{"formula": "cubic ZnNbCu4", "sg": "F-43m", "case": "cell parameters taken from MgNbCu4", "xc": "hybrid DFT (HSE06)", "calculated energy gap [eV]": 0.0}